First-principles data

| crystal | symmetry | case | theory | result |
|---|---|---|---|---|
| Ca2Al2O5 | Ima2 | temperature: 300 | Boltzmann equation in the hybrid HSE06 | mean lattice thermal conductivity at 300 K by the Boltzmann equation in HSE06 4.92 W/(m K); lattice thermal conductivity in its worst direction at 300 K by the Boltzmann equation in HSE06 4.26 W/(m K); ratio of the best direction's lattice thermal conductivity to the worst's at 300 K by the Boltzmann equation in HSE06 1.32; mean width of the phonons, as a share of their frequency, at 300 K by the Boltzmann equation in HSE06 3.65 %; share of the lattice thermal conductivity that is tunnelling between modes at 300 K by the Boltzmann equation in HSE06 18.34 % |
| VCuLi2S4 | P-42m | temperature: 300 | Boltzmann equation in the hybrid HSE06 | mean lattice thermal conductivity at 300 K by the Boltzmann equation in HSE06 5.46 W/(m K); lattice thermal conductivity in HSE06 at 300 K in the worst direction 3.14 W/(m K); ratio of the lattice thermal conductivity in HSE06 at 300 K in the best direction to that in the worst 3.2; mean width of the phonons, as a share of their frequency, in HSE06 at 300 K 2.9 %; share of the lattice thermal conductivity that is tunnelling between modes at 300 K by the Boltzmann equation in HSE06 1.76 % |
| Sr2Al2TiGeO12B2 | P-3 | temperature: 300 | Boltzmann equation in the hybrid HSE06 | mean lattice thermal conductivity at 300 K by the Boltzmann equation in HSE06 5.23 W/(m K); lattice thermal conductivity in HSE06 at 300 K in the worst direction 1.82 W/(m K); ratio of the lattice thermal conductivity in HSE06 at 300 K in the best direction to that in the worst 3.8; mean width of the phonons, as a share of their frequency, in HSE06 at 300 K 1.9 %; share of the lattice thermal conductivity that is tunnelling between modes at 300 K by the Boltzmann equation in HSE06 9.61 % |
| V2Be2MgO8 | P-3 | temperature: 300 | Boltzmann equation in the hybrid HSE06 | mean lattice thermal conductivity at 300 K by the Boltzmann equation in HSE06 12.00 W/(m K); lattice thermal conductivity in HSE06 at 300 K in the worst direction 9.00 W/(m K); ratio of the best direction's lattice thermal conductivity to the worst's at 300 K by the Boltzmann equation in HSE06 1.50; mean width of the phonons, as a share of their frequency, at 300 K by the Boltzmann equation in HSE06 1.32 %; share of the lattice thermal conductivity that is tunnelling between modes at 300 K by the Boltzmann equation in HSE06 2.96 % |